Calculated properties

r2SCAN+D3(BJ) predicts that ZnMgNaKP2 (Pmm2, no. 25) has a unit-cell volume of 128.2 Å³ and a number of formula units Z of 1.

r2SCAN+rVV10 gives Sc6SiTe4S (C2/m) a unit cell volume (Z = 2) of 558.0 Å³ and a volume per atom of 23.25 Å³.

r²SCAN predicts that orthorhombic CuSrO2 has a unit-cell volume (16 atoms) of 228.0 Å³.

GFN1-xTB (tight binding) gives ScB7P8 (Pmm2) a unit cell volume (16 atoms) of 247.6 Å³.

optB88-vdW gives VMoSe4 (P-6m2, no. 187) a unit-cell volume of 127.2 Å³ and a number of formula units Z of 1.

PBEsol predicts that Co4Mn3Ge (Fmmm, no. 69) (remark: doubtful: it relaxed to a cell whose proportions differ from the given one's by over 8%) has a cell volume (32 atoms) of 358.5 Å³.

MS2 gives AlTa (Pm-3m, no. 221) a volume of the unit cell (Z = 1) of 32.71 Å³.

PBEsol predicts that Al4Ni2Ru2Mo (P3m1, no. 156) has a cell volume (9 atoms) of 138.2 Å³ and a volume per atom of 15.35 Å³.

MACE-MPA-0 (machine-learned potential) gives GaAlZnSe4 (I-4, no. 82) a conventional cell volume (Z = 2) of 352.1 Å³.

PBE predicts that Mg2SbBr (R-3m, no. 166) has a unit cell volume (hexagonal axes) of 326.1 Å³ and a number of formula units Z of 3.

r²SCAN predicts that In5PBi2Sb2 (I-4m2, no. 119) has a unit cell volume (Z = 2) of 687.3 Å³.

r2SCAN+U gives Sn3Ni27Li10O40 (P1, no. 1) a unit cell volume of 733.6 Å³ and a number of formula units Z of 1.

r2SCAN+D3(BJ) predicts that W2HfS8 (P-3m1, no. 164) has a unit cell volume of 278.2 Å³ and a number of formula units Z of 1.

PET-MAD-S 1.6 (machine-learned potential) gives ordered Ga0.5Al0.5P (P3m1, no. 156) a cell volume of 163.4 Å³ and a number of atoms in the cell of 8.

r2SCAN+U+rVV10 gives Co(NH3)2Cl2 (C2/m) a volume of the conventional unit cell (Z = 4) of 467.3 Å³.

HSE06 predicts that K2GeH6 (Fm-3m, no. 225) has a cell volume (Z = 4) of 497.8 Å³.